Task: estimate the r2SCAN+rVV10 result for PtF4 (010) (Fdd2) on InSe (0001) (P63/mmc).
Answer: work of separation 0.433 J/m² and shortest distance across 2.65 Å

Task: estimate the r2SCAN+rVV10 result for Ca3Ti2O7 (100) (Cmc21) on AlAs (110) (F-43m).
Answer: work of separation 1.15 J/m², shortest distance across 1.81 Å and interface dipole -3.79 eV

Task: estimate the r2SCAN+rVV10 result for CdSe (110) (F-43m) on Te (10-10) (P3121), fit 2.
Answer: work of separation 0.220 J/m², shortest distance across 3.23 Å and interface dipole 0.205 eV

Q: What does r2SCAN+rVV10 give for LaOF (001) (P4/nmm) on YSF (10-10) (P63/mmc), fit 2?
A: The work of separation is 1.31 J/m², the shortest distance across is 2.12 Å and the interface dipole is -0.536 eV.

Task: estimate the r2SCAN+rVV10 result for SrMg2As2 (0001) (P-3m1) on Bi2S3 (100) (Pnma).
Answer: work of separation 0.51 J/m², shortest distance across 2.47 Å and interface dipole -0.36 eV

Task: estimate the r2SCAN+rVV10 result for CoSi (111) (P213) on NiSi (011) (Pnma).
Answer: work of separation 3.67 J/m², shortest distance across 2.17 Å and contact potential 0.320 eV

Task: estimate the r2SCAN+rVV10 result for a Ta (110) coating on TiSi2 (010) (C54 type) (remark: this method failed its lab check).
Answer: work of separation 4.48 J/m², work of adhesion (at most twice the metal's surface energy) 4.48 J/m² and contact angle 56 degrees

Task: estimate the r2SCAN+rVV10 result for Nd2O2Se (01-11) (P-3m1) on AlP (110) (F-43m).
Answer: work of separation 0.90 J/m², shortest distance across 1.79 Å and interface dipole -1.48 eV

Q: What does r2SCAN+rVV10 give for a Bi (0001) coating on fluorite-structured CaF2 (111) (remark: this method failed a lab check: a work of adhesion's change between two substrates)?
A: The work of separation is 0.200 J/m², the work of adhesion (at most twice the metal's surface energy) is 0.204 J/m² and the contact angle is 110 degrees.

Q: What does r2SCAN+rVV10 give for NiAl (110) (Pm-3m) on LaYO3 (001) (Pnma) (remark: this method failed a lab check: work of separation)?
A: The work of separation is 1.50 J/m².

Task: estimate the r2SCAN+rVV10 result for Rb2SnCl6 (110) (Fm-3m) on Ca3BiN (110) (Pm-3m).
Answer: work of separation 1.31 J/m², shortest distance across 2.69 Å and interface dipole 2.73 eV

Q: What does r2SCAN+rVV10 give for Rh2P (110) (Fm-3m) on LaCrO3 (100) (Pnma) (remark: this method failed a lab check: work of separation)?
A: The work of separation is 1.52 J/m².